compound	space group	functional	remark	B/G ratio	speed of longitudinal sound waves [km/s]	v_t [km/s]	average sound speed v_avg [km/s]	Debye temperature θ_D [K]	minimum phonon thermal conductivity [W/m·K]
VMo2Si	Ama2	r2SCAN	metallic, and in good metals electrons carry most of the heat	1.75	7.37	4.20	4.67	577	1.5
Zr₃Ni₂RhAl₃	P6̄2m, #189	r2SCAN	metallic, and in good metals electrons carry most of the heat	2.55	5.95	3.02	3.39	397	1.0
Ba₆As₃O	Cmc2₁, #36	r2SCAN+rVV10	metallic, and in good metals electrons carry most of the heat	2.88	2.97	1.45	1.63	144	0.29
ordered TiCoCuGa₀.₅Al₀.₅	P4̄m2, #115	r2SCAN	metallic, and in good metals electrons carry most of the heat	1.90	6.12	3.41	3.79	481	1.3
YCuC	C2/m, #12	r2SCAN	metallic, and in good metals electrons carry most of the heat	2.71	5.07	2.52	2.83	339	0.91
LiY₂Ti₂O₅S₂	Immm, #71	r2SCAN	metallic, and in good metals electrons carry most of the heat	1.89	7.46	4.15	4.62	572	1.5
YbPd₂Si₂	I4/mmm, #139	r2SCAN	metallic, and in good metals electrons carry most of the heat	2.62	4.68	2.35	2.64	306	0.79
La₄CoSn₂	P2₁/m, #11	r2SCAN	metallic, and in good metals electrons carry most of the heat	2.34	3.23	1.68	1.88	178	0.37
monoclinic NiP₂	-	r2SCAN	-	1.57	6.98	4.09	4.54	552	1.4
ordered CaMg₀.₅Zn₀.₅Bi₂	I4̄m2, #119	r2SCAN+rVV10	metallic, and in good metals electrons carry most of the heat	1.56	3.17	1.87	2.07	202	0.41
Ba₃CdTa₂O₉	P3̄m1, #164	r2SCAN	-	1.98	5.59	3.07	3.42	417	1.1
LuCuW₂O₈	P2/c, #13	r2SCAN	-	2.62	4.62	2.32	2.61	340	0.99
BiB4O6(OH)3	P-1	r2SCAN+rVV10	-	1.71	4.49	2.57	2.86	395	1.2
Y2Pd2Zn3	C2/m	r2SCAN	metallic, and in good metals electrons carry most of the heat	2.82	4.34	2.13	2.39	268	0.68
C₁₈H₁₈Cl₂N₂O₂	P1̄, #2	r2SCAN+rVV10	-	2.99	3.44	1.65	1.86	261	0.83
Ba₂NbO₃N	Cmcm, #63	r2SCAN	-	2.01	5.49	3.01	3.35	393	0.99
MoO2Te	P-1	r2SCAN+U	metallic, and in good metals electrons carry most of the heat	3.73	4.87	2.16	2.44	293	0.83
PF₅	P6₃/mmc, #194	r2SCAN+rVV10	-	1.99	2.99	1.64	1.83	235	0.65
La₃Cu₂Ga₄	Cm, #8	r2SCAN	metallic, and in good metals electrons carry most of the heat	1.60	3.96	2.31	2.57	273	0.61
YScZr₂	Amm2, #38	r2SCAN	metallic, and in good metals electrons carry most of the heat	1.62	4.80	2.79	3.10	312	0.66
GdPtAl	Pnma, #62	r2SCAN	metallic, and in good metals electrons carry most of the heat	3.04	4.00	1.91	2.15	236	0.59
VAlGe	Fdd2, #43	r2SCAN	metallic, and in good metals electrons carry most of the heat	1.25	6.55	4.07	4.49	548	1.4
Zn₂InGaO₅	Cm, #8	r2SCAN	-	2.86	6.17	3.01	3.38	443	1.3
MnSn(PO₄)₂	P2₁/m, #11	r2SCAN+U	-	1.14	4.83	3.07	3.38	435	1.1
LaIrAl₂	Cmcm, #63	r2SCAN	metallic, and in good metals electrons carry most of the heat	2.45	4.17	2.14	2.40	259	0.62
Ag₆TeF₁₂	R3̄, #148	r2SCAN	metallic, and in good metals electrons carry most of the heat	5.56	3.58	1.36	1.54	184	0.56
LaRhCuGa₂	P4/nmm, #129	r2SCAN	metallic, and in good metals electrons carry most of the heat	2.31	4.50	2.36	2.64	297	0.73
Mg5PdZn2	I4/mcm	r2SCAN	metallic, and in good metals electrons carry most of the heat	2.21	4.81	2.56	2.86	321	0.79
CaCu₂GaS₄	I4̄2m, #121	r2SCAN	metallic, and in good metals electrons carry most of the heat	2.46	5.00	2.57	2.88	322	0.80
ZnGaON	Pca2₁, #29	r2SCAN	-	2.32	6.73	3.52	3.94	518	1.5
Ba₂MgF₆	I4/mmm, #139	r2SCAN	-	1.81	4.77	2.69	3.00	363	0.94
MgTi₃V₅O₁₆	P1, #1	r2SCAN+U	-	1.90	7.34	4.08	4.55	609	1.7